DFT results

compound	space group	method	result
CaNiIn6	P4/mmm	DFT (r2SCAN)	states at the Fermi level per eV per atom of its element (Ca 3d) 0.23; states at the Fermi level per eV per atom of its element (Ni 3d) 0.29; states at the Fermi level per eV per atom of its element (In 5s) 0.048; states at the Fermi level per eV per atom of its element (In 5p) 0.27
monoclinic Ho₃Co₂Ge₄	C2/m	DFT (r2SCAN)	states at the Fermi level per eV per atom of its element (Ho 5d) 0.53; states at the Fermi level per eV per atom of its element (Co 3d) 0.75; states at the Fermi level per eV per atom of its element (Ge 4s) 0.020; states at the Fermi level per eV per atom of its element (Ge 4p) 0.19
orthorhombic CaAu₈Sn₂	Immm	DFT (r2SCAN)	states at the Fermi level per eV per atom of its element (Ca 3d) 0.21; states at the Fermi level per eV per atom of its element (Au 5d) 0.076; states at the Fermi level per eV per atom of its element (Sn 5s) 0.10; states at the Fermi level per eV per atom of its element (Sn 5p) 0.49
cubic Cs₃Pb₄Cl₁₂	Im3̄	r2SCAN+rVV10	states at the Fermi level per eV per atom of its element (Pb 6s) 0.24; states at the Fermi level per eV per atom of its element (Pb 6p) 0.041; states at the Fermi level per eV per atom of its element (Cl 3p) 0.18
orthorhombic PbO₂	Pnma	DFT (r2SCAN)	states at the Fermi level per eV per atom of its element (Pb 6s) 0.00; states at the Fermi level per eV per atom of its element (Pb 6p) 0.00; states at the Fermi level per eV per atom of its element (O 2p) 0.022
monoclinic NiAuZn	Cm	DFT (r2SCAN)	states at the Fermi level per eV per atom of its element (Ni 3d) 0.46; states at the Fermi level per eV per atom of its element (Au 5d) 0.068; states at the Fermi level per eV per atom of its element (Zn 3d) 0.006
Au2InGeTe4	I-4	r2SCAN+rVV10	states at the Fermi level per eV per atom of its element (Au 5d) 0.16; states at the Fermi level per eV per atom of its element (In 5s) 0.022; states at the Fermi level per eV per atom of its element (In 5p) 0.093; states at the Fermi level per eV per atom of its element (Ge 4s) 0.59; states at the Fermi level per eV per atom of its element (Ge 4p) 0.066; states at the Fermi level per eV per atom of its element (Te 5s) 0.019
Tb3Ni6Ga2	Im-3m	DFT (r2SCAN)	states at the Fermi level per eV per atom of its element (Tb 5d) 0.80; states at the Fermi level per eV per atom of its element (Ni 3d) 0.46; states at the Fermi level per eV per atom of its element (Ga 4s) 0.051; states at the Fermi level per eV per atom of its element (Ga 4p) 0.69
Zr2Pt2Cu2InAl	P-4m2	DFT (r2SCAN)	states at the Fermi level per eV per atom of its element (Zr 4d) 0.69; states at the Fermi level per eV per atom of its element (Pt 5d) 0.20; states at the Fermi level per eV per atom of its element (Cu 3d) 0.16; states at the Fermi level per eV per atom of its element (In 5s) 0.012; states at the Fermi level per eV per atom of its element (In 5p) 0.20; states at the Fermi level per eV per atom of its element (Al 3p) 0.30
monoclinic SrRh₂Bi₂	P2₁/m	DFT (r2SCAN)	states at the Fermi level per eV per atom of its element (Sr 4d) 0.34; states at the Fermi level per eV per atom of its element (Rh 4d) 0.71; states at the Fermi level per eV per atom of its element (Bi 6s) 0.049; states at the Fermi level per eV per atom of its element (Bi 6p) 0.43
NdIr3	R-3m	DFT (r2SCAN)	states at the Fermi level per eV per atom of its element (Nd 5d) 0.33; states at the Fermi level per eV per atom of its element (Ir 5d) 0.91
orthorhombic SrCaAu	Pnma	DFT (r2SCAN)	states at the Fermi level per eV per atom of its element (Sr 4d) 0.71; states at the Fermi level per eV per atom of its element (Ca 3d) 0.63; states at the Fermi level per eV per atom of its element (Au 5d) 0.038